| formula | symmetry | method | unscreened intraband plasma energy [eV] | minimum unscreened plasma energy over polarizations [eV] | energy of the lowest plasmon mode [eV] | total solar absorptance of an opaque surface [%] | luminous transmittance T_lum for a 10 nm thin film [%] | width of the hyperbolic region [eV] |
|---|---|---|---|---|---|---|---|---|
| Ag1 Cu1 Zn6 | #25 | DFT-r2SCAN | 8.31 | 7.81 | 11.78 | 25 | 14 | 0.00 |